First-principles data

SrHgSbH (P3m1, no. 156), element: Sr / PBEsol, harmonic / root-mean-square displacement of Sr along one axis at 298 K by PBEsol 0.138 Å